1. Mg6PdO8 (Fm-3m), O migration by the vacancy mechanism, charge: -2, path: the easiest: HSE06 on a learned potential's paths E_mig 1.97 eV